First-principles data

| Crystal | Space group | Method | Calculated E$_g$ (with SOC) [eV] |
|---|---|---|---|
| CsMo3Te3 | P63/m | HSE06 | 0.00 |